formula  space group  theory  result
In2O6Sr3  I4/mmm, No. 139  DFT-r2SCAN  theoretical minimum vertical band gap 2.212 eV
Ge2Rh3SiTi3  P-62m, No. 189  DFT-r2SCAN  real part of the dielectric function at 633 nm 7.7; optical dielectric constant (imaginary part, 633 nm) 22